Simulation summary

Compound  Symmetry  System  Functional  Remark  Result  measured
MnAl2Te4  I-42m  -  r²SCAN+rVV10  -  specific heat at 300 K 0.265 J/(g K)  -
a-(Ta2O5)0.399(TiO2)0.601  -  -  r²SCAN+rVV10  a learned potential made the glass  density 6.308 g/cm³; Young's modulus 95.873 GPa; mean coordination of the cations 5.622; mean bond length 1.942 Å; formation energy -3.120 eV/atom  -
MnAuTe4  C2/m, #12  -  r²SCAN + spin-orbit coupling  -  spin magnetisation 0.26 T  -
nickel ferrite  Cm, #8  -  r²SCAN+U  -  formation energy -1.6 eV per atom  NiFe2O4 (Fd-3m): formation enthalpy -1081.1 kJ/mol
Sc3PdAg2  P4/mmm, #123  -  DFT-r2SCAN  -  colour CIELAB (L*) 67; colour CIELAB (a*) 12; colour CIELAB (b*) 8; colour CIELAB (C*) 14  -
Pd2ZnAl  P4/mmm  -  DFT-r2SCAN  -  resistivity times mean free path along worst axis 8.61 ×10⁻¹⁶ Ω m²  -
Sc3Au4Zn2  Amm2, #38  -  DFT-r2SCAN  -  interband ε2 (0.5 eV) 93; interband ε2 (0.75 eV) 46; interband ε2 (1 eV) 33; interband ε2 (1.25 eV) 24; interband ε2 (1.5 eV) 19; interband ε2 (2 eV) 19  -
SrAcAgS3  Cmcm, #63  -  r²SCAN+rVV10  -  energy above hull 77 meV/atom; cohesive energy 4.91 eV/atom; density 5.55 g/cm³; formation energy with spin-orbit coupling -1.875 eV/atom  -
NiPtGeO6  P-31c, #163  at 600 kelvin  r²SCAN+U  metallic, and in good metals electrons carry most of the heat; the lattice part leaves out scattering by electrons, so may be too high  lattice thermal conductivity 5.6 W/(m K); isotopically pure lattice thermal conductivity 5.7 W/(m K); lattice thermal conductivity in 100 nm grains 4.1 W/(m K); lattice thermal diffusivity 1.5 mm²/s; isochoric heat capacity 3.71 MJ/(m³ K); heat capacity weighted anharmonic linewidth percent of frequency 2.6  -
NiSb2F8  C2/c  (001) surface, ending in F over F  r²SCAN+U  -  moment within spheres of topmost atoms (Ni) 1.72 μB  -
CaYCuSe3  Cmcm, #63  CB electrons  r²SCAN + spin-orbit coupling  -  highest power factor over relaxation time (300 K) 4.9 ×10¹⁰ W/(m K² s); highest power factor over relaxation time (600 K) 13 ×10¹⁰ W/(m K² s); highest power factor over relaxation time (900 K) 24 ×10¹⁰ W/(m K² s)  -
W4MoGe5Si5  Cm, #8  -  DFT-PBEsol  -  density of states within about 0.4 eV of the Fermi level 0.193 states/eV per atom  -
ordered Mg0.25Cd0.75O  Cmmm, #65  -  r²SCAN + spin-orbit coupling  The undoped crystal's own electrons and holes change the coefficient by 10 μV/K or more up to 10¹⁸ per cm³ at 600 K and up to 10¹⁹ at 900 K, and the second set's often at heavier doping and lower temperature too. Those values, of which some even have their sign reversed, hang on the gap, and on giving electrons and holes the same relaxation time. r2SCAN usually makes a gap too narrow. HSE06 gives these bands a gap of 1.33 eV  undoped Seebeck coefficient with scattering by density of states (300 K) -833 μV/K; undoped Seebeck coefficient with scattering by density of states (600 K) -399 μV/K; undoped Seebeck coefficient with scattering by density of states (900 K) -258 μV/K  -
Rb3BaMg2H9  P-3m1  -  DFT-HSE06  -  theoretical band gap 3.4 eV  -
Ag2Au4Sb  I4/mmm, #139  -  DFT-r2SCAN  -  volume 19 Å³ per atom  -
CuAuSn  I4/mmm, #139  substitutional gallium impurity at the gold site (Ga_Au), on 1 of 10 sublattice sites  vdW-DF-cx  -  density of states within about 0.4 eV of the Fermi level 0.313 states/eV per atom  -